DFT results

tetragonal AsLu4S3 (No. 139) | r²SCAN | λ at the reflectance dip 490 nm | reflectivity at the dip wavelength 10 %
hexagonal ordered Hf0.5Zr0.5AuGa (No. 187) | r²SCAN | ε2^inter(3 eV) 15 | ε2^inter(5 eV) 9.1
film of Ta2Si(101) [I4/mcm] on PdP2O6(010) [Pmna], coincidence cell 2 | r2SCAN+rVV10 | shortest interfacial contact distance 2.01 Å
tetragonal HfPt4Sb4Ti2 (No. 121), hole-type charge carriers | r2SCAN with spin–orbit coupling (remark: The undoped crystal's own electrons and holes change the coefficient by 10 μV/K or more up to 10¹⁹ per cm³ at 900 K, and the second set's often at heavier doping and lower temperature too. Those values hang on the gap, and on giving electrons and holes the same relaxation time. HSE06 gives these bands a gap of 1.36 eV) | thermopower S with 1e+18 carriers/cm³ at 600 K 703 uV/K | thermopower S with 1e+19 carriers/cm³ at 600 K 506 uV/K | thermopower S with 1e+20 carriers/cm³ at 600 K 313 uV/K | thermopower S with 1e+21 carriers/cm³ at 600 K 141 uV/K
orthorhombic Hf2SnY (No. 63) | r²SCAN (remark: metallic, and in good metals electrons carry most of the heat) | bulk modulus divided by modulus of rigidity 1.62 | longitudinal sound velocity vL 4.09 km s⁻¹ | shear sound velocity 2.38 km s⁻¹ | Debye-averaged speed of sound 2.64 km s⁻¹ | Debye temperature TD 268 K | glass limit of κ_lat 0.57 W/(m K)
CoSb2 (Pnnm) | HSE06 with spin–orbit coupling | ratio of a-axis electrical conductivity to relaxation time at 300 K without doping 190 ×10¹⁸ per Ω m s | ratio of a-axis electrical conductivity to relaxation time at 600 K without doping 190 ×10¹⁸ per Ω m s | ratio of a-axis electrical conductivity to relaxation time at 900 K without doping 190 ×10¹⁸ per Ω m s | σbb/τ at zero doping and T = 300 K 160 ×10¹⁸ per Ω m s | σbb/τ at zero doping and T = 600 K 160 ×10¹⁸ per Ω m s | σbb/τ at zero doping and T = 900 K 160 ×10¹⁸ per Ω m s
monoclinic Pr2Rb2Se6U (No. 12) | r2SCAN+rVV10 | average Bader volume per Rb atom 29.7 Å³ | average Bader volume per Pr atom 20.9 Å³ | average Bader volume per U atom 21.0 Å³ | average Bader volume per Se atom 40.4 Å³
orthorhombic BaGeSr (No. 62), n-type carriers | r2SCAN with spin–orbit coupling (remark: The undoped crystal's own electrons and holes change the coefficient by 10 μV/K or more up to 10¹⁸ per cm³ at 300 K, up to 10¹⁹ at 600 K and up to 10¹⁹ at 900 K, and the second set's often at heavier doping and lower temperature too. Those values hang on the gap, and on giving electrons and holes the same relaxation time. r2SCAN usually makes a gap too narrow. HSE06 gives these bands a gap of 0.36 eV) | peak thermoelectric power factor per relaxation time at 600 K for a thermopower magnitude of 100 μV/K or more 5.9 ×10¹⁰ W/(m K² s) | peak thermoelectric power factor per relaxation time at 900 K for a thermopower magnitude of 100 μV/K or more 12 ×10¹⁰ W/(m K² s)
tetragonal CoHf2Rh (No. 123) | r2SCAN with spin–orbit coupling | orbital moment per Hf atom (M ∥ c) -0.003 μ_B | orbital moment per Co atom (M ∥ c) 0.069 μ_B | orbital moment per Rh atom (M ∥ c) 0.023 μ_B | orbital magnetic moment of hafnium with spins along the a axis -0.001 μ_B | orbital magnetic moment of cobalt with spins along the a axis 0.072 μ_B
La5P4S (Immm) | r²SCAN | resistivity ρ at 300 K 26.0 μΩ cm
trigonal CaCl6NaV (No. 163) | HSE | theoretical Eg 2.98 eV
FrW2O6 (I41/amd) | r2SCAN+U | μ_W 0.26 μ_B